{"compound": "BaCaCu2As2", "space_group": "P-3m1, No. 164", "method": "PBEsol", "atomic volume [Å³/atom]": 22}
{"compound": "LaCeBr4", "space_group": "P2/m, No. 10", "method": "r2SCAN+rVV10", "atomic volume [Å³/atom]": 33}